DFT results

- triclinic LaBi3Ni4O12 (P1, #1): r2SCAN+U ΔE_hull 36 meV per atom, crystal density 8.38 g/cm^3, SOC-corrected formation energy -1.429 eV per atom
- Cs3Na5Te8 (Cm): DFT (PBEsol) ΔHf -0.70 eV per atom
- monoclinic Nd2HgO4 (C2/m, #12), at 300 K: DFT (r2SCAN) phonon thermal conductivity along the a axis 6.5 W/m·K, κph ∥ b 6.0 W/m·K, κL along c 6.5 W/m·K
- Mg6PdAu2 (P-3m1): DFT (r2SCAN) average volume per atom 18.2 Å³ per atom
- Rh5Cu2GaB2 (P4/mbm): DFT (r2SCAN) σ_abs/V for a small spherical nanoparticle in water at λ = 400–700 nm 17 μm²/μm³, σ_abs/V for a small spherical nanoparticle in water at λ = 700–1350 nm 6.1 μm²/μm³
- wurtzite AlN (P6_3mc, #186), phosphorus incorporated on the nitrogen sublattice (P(N)): r2SCAN with HSE06 band edges ZPL of the conduction-band-to-defect transition (initial charge state +1) 4.43 eV, lattice reorganization energy λ (e⁻ capture, initial q = +1) 0.70 eV, mean phonon energy ħω for electron capture at q = +1 73 meV, HR factor S, lower limit (e⁻ capture, charge state +1) 9.5, classical energy barrier to non-radiative electron capture by the defect in charge state +1 4.97 eV, emission maximum assuming radiative electron capture by a center of charge +1 3.73 eV
- trigonal Ca3Cu2Zn2P4 (P-3m1, #164), (01-13)-oriented surface, top layer Zn, then P, from the bulk band edges: hybrid DFT (HSE06) E_vac − E_VBM 3.40 eV
- Fe3Ni3B2 (P21): DFT (r2SCAN) resistivity × MFP, worst axis 20.3 ×10⁻¹⁶ Ω m², transport spin polarization 64 %
- VAu4 (I4/m): DFT (r2SCAN) one-dimensional rms displacement of V atoms at 0 K 0.045 Å, one-dimensional rms displacement of Au atoms at 0 K 0.033 Å
- tetragonal Be2PtO3 (P4_2/mmc, #131): DFT (r2SCAN) average volume per atom 8.8 Å³ per atom
- tetragonal KPu2F6 (I4/mmm, #139): r2SCAN+U unscreened Drude plasma energy 0.71 eV, position of the lowest plasmon resonance 0.48 eV, threshold photon energy ħω_ib for interband absorption 7.94 eV, width of the transparent window on the high-energy side of the plasmon 7.46 eV, solar-weighted absorptance of an optically thick sample 92 %, visible light transmittance of a 10 nm film 93 %
- hexagonal Ca4Rh2CuZn (P-6m2, #187): r2SCAN+rVV10 real dielectric function ε1(633 nm) -2.8, imaginary part of the dielectric constant at a wavelength of 633 nm 12
- TeO2 (C2/c): r2SCAN+rVV10 average on-site force constant of Te 399 N/m, average on-site force constant of O 218 N/m
- Si21.4Al19O36.4N23.3 glass: r2SCAN+rVV10 (remark: a learned potential made the glass; this method failed its lab check; its conductivities tend to be low) Allen–Feldman thermal conductivity κAF at T = 100 K 0.501 W/m·K, Allen–Feldman thermal conductivity κAF at T = 150 K 0.785 W/m·K, Allen–Feldman thermal conductivity κAF at T = 200 K 0.999 W/m·K, Allen–Feldman thermal conductivity κAF at T = 250 K 1.16 W/m·K, Allen–Feldman thermal conductivity κAF at T = 400 K 1.43 W/m·K, Allen–Feldman thermal conductivity κAF at T = 500 K 1.53 W/m·K
- tetragonal BaSrAu2 (P4/mmm, #123): DFT (r2SCAN) ΔHf -0.76 eV per atom
- orthorhombic PbYCuSe2S (Cmcm, #63): r2SCAN shifted to the HSE06 gap na(589 nm) 3.42, refractive index at 589 nm for light polarized along b 3.30, refractive index n in the crystallographic c direction at λ = 589 nm 3.34
- tetragonal Rb8KNa15Sb8Se32 (I-4, #82), (301)-oriented surface: DFT (r2SCAN) (remark: perhaps lowered by a distortion) surface energy per unit area 0.27 J/m^2
- monolayer phosphorene supported on Mo(110): r2SCAN+rVV10 (remark: the sheet didn't stay whole) unrelaxed work of separation W_sep 4.729 J/m^2, equilibrium interlayer distance deq 1.984 Å, contact work function 4.646 eV, ΔE_vac on adding the sheet -0.235 eV
- monoclinic TiSeS (P2_1/m, #11): r2SCAN+rVV10 reflectance at 450 nm 25 %, reflectance at 550 nm 39 %, reflectance at 633 nm 50 %, reflectance at 650 nm 50 %
- monoclinic US2Br2 (C2/m, #12): r2SCAN+rVV10 average volume per atom 29.6 Å³ per atom
- Sc2AgSn3 (C2/c): DFT (r2SCAN) resistivity × MFP, worst axis 30.2 ×10⁻¹⁶ Ω m²
- tetragonal HfGeSe (P4/nmm, #129): DFT (r2SCAN) pressure derivative of the highest mode frequency 2.6 cm-1/GPa, mode Grüneisen parameter γ of the highest optical phonon 1.37, lowest mode Grüneisen constant from 50 cm-1 upwards 1.0, K0 117 GPa
- Sr2RuBO6 (Fm-3m): hybrid DFT (HSE06) (remark: not the ground state) net spin moment 0.30 Bohr magnetons per atom
- trigonal Ni2SbTe (P-3m1, #164): r2SCAN+rVV10 plasma frequency 4.30 eV, vF,rms 4.78 ×10⁵ m/s, interconnect figure of merit ρλ 13.6 ×10⁻¹⁶ Ω m², lowest plasma frequency ωp 2.51 eV, highest plasma frequency ωp in any direction 4.96 eV, product of resistivity and electron mean free path along the most favourable axis 10.5 ×10⁻¹⁶ Ω m²